Calculations on AuZr<sub>4</sub>Ge (P4/mcc) with r2SCAN yield a main component V<sub>zz</sub> of the EFG tensor at Zr of 6.00 ×10²¹ V/m², a zirconium electric field gradient (EFG) asymmetry parameter of 0.17, an unsigned quadrupole coupling constant (QCC) of Zr of 25.5 MHz, a highest ν<sub>NQR</sub>(Zr) of 7.62 MHz, a main component V<sub>zz</sub> of the EFG tensor at Ge of 13.7 ×10²¹ V/m² and a germanium electric field gradient (EFG) asymmetry parameter of 0.00.
Calculations on CoNi<sub>2</sub>S<sub>4</sub> (Imma) with r2SCAN yield a main component V<sub>zz</sub> of the EFG tensor at Co of -3.03 ×10²¹ V/m², a cobalt electric field gradient (EFG) asymmetry parameter of 0.16, an unsigned quadrupole coupling constant (QCC) of Co of 30.8 MHz and a highest ν<sub>NQR</sub>(Co) of 6.58 MHz.
Calculations on AuInS2 (R-3m) with r2SCAN yield a main component V<sub>zz</sub> of the EFG tensor at In of 2.18 ×10²¹ V/m², an indium electric field gradient (EFG) asymmetry parameter of 0.00, an unsigned quadrupole coupling constant (QCC) of In of 40.7 MHz, a highest ν<sub>NQR</sub>(In) of 6.78 MHz, a main component V<sub>zz</sub> of the EFG tensor at S of 4.25 ×10²¹ V/m² and a sulfur electric field gradient (EFG) asymmetry parameter of 0.00.
With r2SCAN, we obtain for Al<sub>3</sub>PtY<sub>2</sub> (P6<sub>3</sub>/mmc) a main component V<sub>zz</sub> of the EFG tensor at Y of 2.15 ×10²¹ V/m², an yttrium electric field gradient (EFG) asymmetry parameter of 0.00, a main component V<sub>zz</sub> of the EFG tensor at Al of 1.23 ×10²¹ V/m², an aluminum electric field gradient (EFG) asymmetry parameter of 0.62, an unsigned quadrupole coupling constant (QCC) of Al of 4.37 MHz and a highest ν<sub>NQR</sub>(Al) of 1.23 MHz.
With r2SCAN, we obtain for NiLa<sub>3</sub>N (Pnma) a main component V<sub>zz</sub> of the EFG tensor at Ni of 6.23 ×10²¹ V/m², a nickel electric field gradient (EFG) asymmetry parameter of 0.09, an unsigned quadrupole coupling constant (QCC) of Ni of 24.4 MHz, a highest ν<sub>NQR</sub>(Ni) of 12.2 MHz, a main component V<sub>zz</sub> of the EFG tensor at N of 0.55 ×10²¹ V/m² and a nitrogen electric field gradient (EFG) asymmetry parameter of 0.66.
Calculations on MnCsHP<sub>3</sub>O<sub>10</sub> (C2) with r2SCAN+U yield a main component V<sub>zz</sub> of the EFG tensor at Cs of 7.09 ×10²¹ V/m², a cesium electric field gradient (EFG) asymmetry parameter of 0.32, an unsigned quadrupole coupling constant (QCC) of Cs of 0.588 MHz, a highest ν<sub>NQR</sub>(Cs) of 0.125 MHz, a main component V<sub>zz</sub> of the EFG tensor at Mn of -5.56 ×10²¹ V/m² and a manganese electric field gradient (EFG) asymmetry parameter of 0.10.
Calculations on Cu<sub>2</sub>RhSc (I4/mmm) with r2SCAN yield a main component V<sub>zz</sub> of the EFG tensor at Cu of 0.42 ×10²¹ V/m², a copper electric field gradient (EFG) asymmetry parameter of 0.00, an unsigned quadrupole coupling constant (QCC) of Cu of 2.25 MHz and a highest ν<sub>NQR</sub>(Cu) of 1.13 MHz.
With r2SCAN+rVV10, we obtain for Bi<sub>2</sub>Sn<sub>3</sub>Ba<sub>2</sub> (C2/m) a main component V<sub>zz</sub> of the EFG tensor at Ba of -4.47 ×10²¹ V/m², a barium electric field gradient (EFG) asymmetry parameter of 0.10, an unsigned quadrupole coupling constant (QCC) of Ba of 25.5 MHz, a highest ν<sub>NQR</sub>(Ba) of 12.8 MHz, a main component V<sub>zz</sub> of the EFG tensor at Bi of -60.5 ×10²¹ V/m² and a bismuth electric field gradient (EFG) asymmetry parameter of 0.95.
With r2SCAN, we obtain for Ag7PSe6 (P213) a main component V<sub>zz</sub> of the EFG tensor at P of 0.79 ×10²¹ V/m² and a phosphorus electric field gradient (EFG) asymmetry parameter of 0.00.
With r2SCAN+U, we obtain for Cu<sub>3</sub>SrBa<sub>2</sub>O<sub>6</sub> (P4/mmm) a main component V<sub>zz</sub> of the EFG tensor at Ba of 5.72 ×10²¹ V/m², a barium electric field gradient (EFG) asymmetry parameter of 0.00, an unsigned quadrupole coupling constant (QCC) of Ba of 32.6 MHz, a highest ν<sub>NQR</sub>(Ba) of 16.3 MHz, a main component V<sub>zz</sub> of the EFG tensor at Sr of -7.26 ×10²¹ V/m² and a strontium electric field gradient (EFG) asymmetry parameter of 0.00.
Calculations on In<sub>4</sub>PdMg<sub>5</sub> (P4/mmm) with r2SCAN yield a main component V<sub>zz</sub> of the EFG tensor at Pd of 3.80 ×10²¹ V/m², a palladium electric field gradient (EFG) asymmetry parameter of 0.00, an unsigned quadrupole coupling constant (QCC) of Pd of 60.7 MHz and a highest ν<sub>NQR</sub>(Pd) of 18.2 MHz.
Calculations on Ba3SrAs3 (P213) with r2SCAN+rVV10 yield a main component V<sub>zz</sub> of the EFG tensor at Sr of -2.19 ×10²¹ V/m², a strontium electric field gradient (EFG) asymmetry parameter of 0.00, an unsigned quadrupole coupling constant (QCC) of Sr of 16.1 MHz, a highest ν<sub>NQR</sub>(Sr) of 2.69 MHz, a main component V<sub>zz</sub> of the EFG tensor at As of 2.95 ×10²¹ V/m² and an arsenic electric field gradient (EFG) asymmetry parameter of 0.82.
Calculations on GaCu<sub>2</sub>Y<sub>3</sub> (P4/mmm) with r2SCAN yield a main component V<sub>zz</sub> of the EFG tensor at Cu of 0.65 ×10²¹ V/m², a copper electric field gradient (EFG) asymmetry parameter of 0.00, an unsigned quadrupole coupling constant (QCC) of Cu of 3.48 MHz, a highest ν<sub>NQR</sub>(Cu) of 1.74 MHz, a main component V<sub>zz</sub> of the EFG tensor at Ga of -3.78 ×10²¹ V/m² and a gallium electric field gradient (EFG) asymmetry parameter of 0.00.
With r2SCAN, we obtain for SnScCuS<sub>3</sub> (Pnma) a main component V<sub>zz</sub> of the EFG tensor at Cu of -2.00 ×10²¹ V/m², a copper electric field gradient (EFG) asymmetry parameter of 0.12, an unsigned quadrupole coupling constant (QCC) of Cu of 10.7 MHz, a highest ν<sub>NQR</sub>(Cu) of 5.34 MHz, a main component V<sub>zz</sub> of the EFG tensor at Sc of 1.12 ×10²¹ V/m² and a scandium electric field gradient (EFG) asymmetry parameter of 0.48.
With r2SCAN, we obtain for PtYCa (C2/m) a main component V<sub>zz</sub> of the EFG tensor at Ca of -5.31 ×10²¹ V/m², a calcium electric field gradient (EFG) asymmetry parameter of 0.27, an unsigned quadrupole coupling constant (QCC) of Ca of 5.24 MHz, a highest ν<sub>NQR</sub>(Ca) of 1.11 MHz, a main component V<sub>zz</sub> of the EFG tensor at Y of 9.95 ×10²¹ V/m² and an yttrium electric field gradient (EFG) asymmetry parameter of 0.38.
Calculations on C16H14N4O2S (P-1) with r2SCAN+rVV10 yield a main component V<sub>zz</sub> of the EFG tensor at S of 4.13 ×10²¹ V/m², a sulfur electric field gradient (EFG) asymmetry parameter of 0.12, an unsigned quadrupole coupling constant (QCC) of S of 6.92 MHz and a highest ν<sub>NQR</sub>(S) of 3.47 MHz.